Crystal & Symmetry & Method & Result \\
\hline
HfZrAs3Se & P4mm & DFT-LDA & cell volume (6 atoms) 110.1 Å³; volume per atom 18.35 Å³ \\
ordered ZnSe$_{0.8}$S$_{0.2}$ & R3m & r2SCAN meta-GGA & cell volume (hexagonal axes) 663.0 Å³; number of atoms in the cell 30; volume per atom 22.10 Å³ \\
CSe$_2$ & Pa-3 & rVV10 & cell volume (12 atoms) 347.2 Å³ \\
VCaB$_4$ & P6/mmm & DFT (PBEsol) & cell volume (Z = 1) 57.15 Å³; volume per atom 9.526 Å³ \\
Cu$_4$Ti$_3$Si$_2$ & P-62m & optB88-vdW & cell volume (9 atoms) 124.3 Å³; volume per atom 13.81 Å³ \\
Os$_2$Si$_3$ & Pbcn & LAK & cell volume 564.0 Å³; number of atoms in the cell 40; volume per atom 14.10 Å³ \\
ZrSiO$_4$ & P2/c & MACE-MPA-0 (machine-learned potential) & cell volume (Z = 2) 139.7 Å³; volume per atom 11.64 Å³ \\
FeMnLaO$_6$ & P312 & r2SCAN meta-GGA & cell volume (Z = 1) 108.6 Å³ \\